Simulation summary

non-crystalline In₀.₃₅Sn₀.₃₅Mg₀.₃O₁.₅₂₅
functional: r²SCAN+rVV10
remark: a learned potential made the glass; this method failed its lab check; its conductivities tend to be low
thermal conductivity at 300 K from Allen-Feldman theory: 0.820 W/(m·K)
thermal diffusivity α at 300 K: 0.325 mm²/s